With r²SCAN, we obtain for BaYF5 (P4/mmm) a K/G of 1.90, a longitudinal sound velocity of 5.48 km/s, a shear-wave speed cs of 3.05 km/s, an average sound velocity of 3.40 km/s, a θ_Debye of 419 K and a κL,min of 1.1 W/mK.
Calculations on RbAgHfTe3 (P2_1/m, no. 11) with r2SCAN+rVV10 yield a single-crystal elastic constant C46 of 1.4 GPa.
Calculations on KSrBe2(BO3)2F (P63/m) with r²SCAN yield a modulus of elasticity in shear of 46.3 GPa, a modulus of elasticity in tension of 121 GPa, a Poisson ratio of 0.31, a calculated density of 3.14 g/cm3, a K of 98.8 GPa and a universal anisotropy index A^U of 1.3.
Calculations on strontium dithionate (SrS2O6) (R3, no. 146) with r2SCAN+SOC yield a spin-orbit-induced spin splitting in the valence band of 0.00 meV and a conduction-band spin splitting Δc of 0.00 meV.
With r2SCAN+rVV10, we obtain for KGdGeSe4 (P2_1, no. 4) a calculated direct band gap of 2.04 eV.
With r²SCAN, we obtain for La7CoPt4 (Cm, no. 8) a mean La Bader volume of 25.6 Å^3, a mean Co Bader volume of 26.2 Å^3 and a mean Pt Bader volume of 35.1 Å^3.
With r²SCAN, we obtain for the Te 3d core level of hexagonal GaTe (P63/mmc) (reference: NiTe2, in space group 164) an electron binding energy with the valence band edge Ev taken as zero of 573.10 eV, a core-electron binding energy shift (ΔCEBE) of 0.48 eV, an initial-state core-level shift of -0.43 eV and a core-hole screening contribution to the binding energy shift of 0.90 eV.
With r2SCAN+rVV10, we obtain for C14H9Cl2N (P-1, no. 2) a single-crystal elastic constant C45 of 1.4 GPa, a single-crystal elastic constant C46 of -1.4 GPa and a single-crystal elastic constant C56 of 1.5 GPa.
With r²SCAN, we obtain for cubic indium(III) oxide a K/G of 2.62, a longitudinal sound velocity of 6.02 km/s, a shear-wave speed cs of 3.03 km/s, an average sound velocity of 3.39 km/s, a θ_Debye of 429 K and a κL,min of 1.2 W/mK.
Calculations on the (101) facet of LiBa4CuO4(CO3)2 (I-42m, no. 121) with r²SCAN yield a surface energy σ of 0.6 J/m^2.
Calculations on mobile holes (h⁺) in B20 RuGe (P2_13, no. 198) with HSE06+SOC yield a Seebeck coefficient S at T = 300 K and doping concentration 1e+18 cm⁻³ of 651 μV/K, a Seebeck coefficient S at T = 300 K and doping concentration 1e+19 cm⁻³ of 453 μV/K, a Seebeck coefficient S at T = 300 K and doping concentration 1e+20 cm⁻³ of 259 μV/K and a Seebeck coefficient S at T = 300 K and doping concentration 1e+21 cm⁻³ of 94 μV/K.
Calculations on CuPt2Te4 (Cmmm, no. 65) with r2SCAN+rVV10 yield an optical reflectivity R at 450 nm of 53 %, an optical reflectivity R at 550 nm of 54 %, an optical reflectivity R at 633 nm of 53 % and an optical reflectivity R at 650 nm of 53 %.
With r²SCAN, we obtain for SrPt3Sn2 (P6/mmm, no. 191) a real dielectric function ε1(633 nm) of -7.2 and an imaginary part of the dielectric constant at a wavelength of 633 nm of 13.
Calculations on Zr2NbCu (P4/mmm) with r²SCAN yield a single-crystal elastic constant C11 of 144 GPa, a single-crystal elastic constant C12 of 139 GPa, a single-crystal elastic constant C13 of 95.0 GPa, a single-crystal elastic constant C33 of 133 GPa, a single-crystal elastic constant C44 of 53.0 GPa and a single-crystal elastic constant C66 of 46.0 GPa.
With r²SCAN, we obtain for Sr (Im-3m) a single-crystal elastic constant C11 of 13.2 GPa, a single-crystal elastic constant C12 of 11.4 GPa and a single-crystal elastic constant C44 of 11.2 GPa.
Calculations on gallium hopping between interstitial positions in PdPtZnGa (F-43m, no. 216) (path: the easiest) with r2SCAN on a learned potential's paths yield a diffusion barrier of 0.27 eV.
Calculations on AuScBrI3 (P1) with rVV10 yield a calculated density of 5.092 g/cm3, a mean distance to the closest neighbouring atom of 2.591 angstrom, a lattice parameter a of 5.965 angstrom, a length of lattice vector b of 6.433 angstrom, a lattice parameter c of 7.300 angstrom and an average of the 4 shortest interatomic distances from the Sc site of 2.706 angstrom.
With r²SCAN, we obtain for Cs4KCuO2Se (P4/mmm, no. 123) a B0 of 22 GPa.
With r2SCAN+U, we obtain for PbPuO4 (Pbcm, no. 57) a mean Pb Bader volume of 20.5 Å^3, a mean Pu Bader volume of 14.0 Å^3 and a mean O Bader volume of 13.7 Å^3.
Calculations on Ca2Sc4Bi3O2 (I4/mmm, no. 139) with r²SCAN yield a Vzz at the Ca nucleus of -0.45 ×10²¹ V/m², a quadrupole asymmetry parameter for calcium of 0.00, a magnitude of the Ca quadrupole coupling constant of 0.446 MHz, a highest ν_NQR(Ca) of 0.096 MHz, a Vzz at the Sc nucleus of -3.76 ×10²¹ V/m² and a quadrupole asymmetry parameter for scandium of 0.99.
Calculations on Cu4SnP10 (R3m, no. 160) with GW (G₀W₀@r2SCAN) yield a Z(VBM) of 0.74 and a renormalisation factor Z at the conduction-band minimum of 0.78.
With r²SCAN, we obtain for LaBiCu2O2S2 (P4mm, no. 99) a hydrostatic pressure coefficient of the energy gap of 62.0 meV/GPa, a calculated band-gap deformation potential dE_g/d ln V of -5.37 eV, a calculated derivative of the smallest direct gap with respect to ln V of -5.54 eV and a K of 86.6 GPa.
With r2SCAN+rVV10, we obtain for Ba2TeSe (R3m, no. 160) an E_above_hull of 102 meV/atom, a cohesive energy per atom of 4.57 eV/atom, a calculated density of 5.06 g/cm3 and a DFT+SOC formation energy of -2.149 eV/atom.
With r²SCAN, we obtain for YAM (YAM) a modulus of elasticity in shear of 73.6 GPa, a modulus of elasticity in tension of 186 GPa, a Poisson ratio of 0.26, a calculated density of 4.55 g/cm3, a K of 129 GPa and a universal anisotropy index A^U of 0.05. As measured, it has a density of 4.497 g/cm³ (ceramic, 99.5% dense, spark plasma sintered at 1800 C, Archimedes).
With r²SCAN, we obtain for RuRh2Pd (P4/mmm, no. 123) a 300 K lattice-scattering resistivity in the basal plane of 8.714 μΩ·cm, an e-ph resistivity at 300 K (I ∥ c) of 12.19 μΩ·cm, a λep of 0.481 and an electron mean free path at 300 K of 6.356 nm.
Calculations on a 2D sheet of Mn2SSe2 (R-3m, no. 166) (layer count 1) with LDA yield a cleavage energy Ecl of 0.4 J/m^2.
With SCAN+rVV10, we obtain for Ag2CuAsS4 (I-42m, no. 121) a mean atomic volume of 21 Å3/atom.
With r²SCAN, we obtain for Ga2Sn2S5 (Pna2_1, no. 33) a modulus of elasticity in shear of 16.7 GPa, a modulus of elasticity in tension of 41.6 GPa, a Poisson ratio of 0.24, a calculated density of 4.09 g/cm3, a K of 27.1 GPa and a universal anisotropy index A^U of 0.64. Measurements on Ga2Sn2S5 (Pna21) find a density of 4.3 g/cm³ (orthorhombic, experimental).
With r²SCAN, we obtain for Co3Ga2Ge (Cmmm, no. 65) a net magnetization of 0.3 μB per atom.
With r²SCAN, we obtain for B on Mg's site next to N on O's site in MgO (Fm-3m) (remark: B_Mg–N_O(+4) has rearranged away from the named sites; B_Mg–N_O(+4) may not be converged) a metastable transition level (4+/3+) above Ev of 0.34 eV.
Calculations on NbRhCu2Ni2 (Imm2, no. 44) with PET-OMat-S (machine-learned potential) yield a softest optical mode frequency at q = 0 (negative if unstable) of 96.77 cm^-1.
With r²SCAN, we obtain for CrRuIr2 (P4/mmm) a Cr spin moment magnitude (with SOC) of 2.35 μ_B, a Ru spin moment magnitude (with SOC) of 0.81 μ_B, an Ir spin moment magnitude (with SOC) of 0.34 μ_B and a total spin magnetization with SOC of 0.89 μB per formula unit.